InTi3N [Pm-3m, cubic] was studied in vdW-DF3-opt1, where its unit cell volume equals 71.85 Å³ and its number of atoms in the cell equals 5.

TiZrSb2O [C2/m, monoclinic] was studied in DFT-PBEsol, where its unit cell volume equals 414.6 Å³ and its number of formula units Z equals 4.

Ag [Im-3m, cubic] was studied in DFT-r2SCAN, where its unit cell volume (2 atoms) equals 34.98 Å³.

Within DFT-r2SCAN, Pt5Ca [P6/mmm, hexagonal] is found to have a unit cell volume of 108.8 Å³, a number of atoms in the cell of 6 and a volume per atom of 18.14 Å³.